Ac2 S2 Se1 (P-3m1, trigonal) / r2SCAN+rVV10 / energy above the convex hull 23 meV/atom / cohesion energy 5.79 eV atom⁻¹ / calculated density 6.49 g cm⁻³ / ΔH$_{f}$ (incl. SOC) -2.480 eV atom⁻¹
Br8 Pu1 Tl2 U1 (P2/m, monoclinic) / r2SCAN+U / energy above the convex hull 77 meV/atom / calculated density 5.32 g cm⁻³